| compound | space group | functional | heat capacity at constant pressure at 300 K by r2SCAN [J/(mol K)] |
|---|---|---|---|
| C14 WFe₂ | - | r2SCAN, quasi-harmonic to first order, at constant pressure, with the electrons' part, if any | 70.2 |
| Pr2Zr2O7 | Fd-3m | r2SCAN, quasi-harmonic to first order, at constant pressure, with the electrons' part, if any | 227 |